Computed values

Crystal  Symmetry  Functional  Remark  Result
MgCuO2  P4mm  rev-vdW-DF2  -  unit cell volume 40.54 Å³; number of atoms in the cell 4; volume per atom 10.14 Å³
Ag3Zn2Ga4  P3m1  r²SCAN  -  unit cell volume 152.4 Å³; number of atoms in the cell 9
spinel cobalt orthotitanate  Fd-3m  GGA-PBEsol  -  unit cell volume (56 atoms) 573.2 Å³; volume per atom 10.23 Å³
Cs3ScICl5  Cc  r²SCAN+rVV10  -  unit-cell volume 2818 Å³; number of formula units Z 8; volume per atom 35.23 Å³
CSi4  I41/amd  GGA-PBEsol  -  unit cell volume 312.1 Å³; number of formula units Z 4; volume per atom 15.60 Å³
TlMnO3  R3c  PET-OMat-S (machine-learned potential)  -  unit-cell volume (hexagonal axes) 368.3 Å³; number of atoms in the cell 30
Y2AsSb  P6_3/mmc  PET-MAD-S 1.6 (machine-learned potential)  -  cell volume (8 atoms) 220.7 Å³; volume per atom 27.59 Å³
In2WO6  P-31m  HSE12+SOC  -  unit cell volume (9 atoms) 104.9 Å³
AgScSSe  Cc  LDA  -  unit cell volume (Z = 4) 384.5 Å³
CaPtZn2  Pnma  r²SCAN  -  volume of the unit cell (16 atoms) 304.3 Å³
AlCu  P-6m2  EAM (force field)  doubtful: it relaxed to a cell whose proportions differ from the given one's by over 8%  unit cell volume (Z = 1) 28.66 Å³
Ti2NbBi  P42/mmc  GGA-PBEsol  -  unit cell volume (Z = 2) 146.1 Å³
B2 TmCd  -  vdW-DF3-opt2  -  unit-cell volume (2 atoms) 48.64 Å³; volume per atom 24.32 Å³
zinc tin arsenide (ZnSnAs2)  P-4m2  LDA  -  cell volume (Z = 1) 97.09 Å³
Zn2Ge  Fm-3m  PET-MAD-S 1.6 (machine-learned potential)  -  volume of the unit cell (12 atoms) 213.2 Å³
Ca2AuO2Cl  R-3m  LDA  -  conventional cell volume (hexagonal axes) 317.9 Å³; number of atoms in the cell 18; volume per atom 17.66 Å³
PbAs2O2F8  P-1  rev-vdW-DF2  -  unit-cell volume 195.1 Å³; number of atoms in the cell 13
GeSi3O8  C2/m  rigid-ion Morse (force field)  -  conventional cell volume 206.7 Å³; number of atoms in the cell 24
Ca2AgZn  P4/mmm  r²SCAN+rVV10  -  conventional cell volume (Z = 1) 97.04 Å³
LiBa2LuH4O2  P4/mmm  r²SCAN  -  volume of the unit cell 148.2 Å³; number of atoms in the cell 10
V2AgS4  Imm2  PET-MAD-S 1.6 (machine-learned potential)  -  unit-cell volume (Z = 2) 270.5 Å³; volume per atom 19.32 Å³
Ba2AuSe  Cmcm  GGA-PBEsol  -  unit-cell volume 543.8 Å³; number of atoms in the cell 16
VPt5  Cmmm  HSE  -  unit cell volume (12 atoms) 179.8 Å³
YAuOS  R-3m  GGA-PBEsol  -  cell volume V (hexagonal axes) 405.3 Å³; number of atoms in the cell 24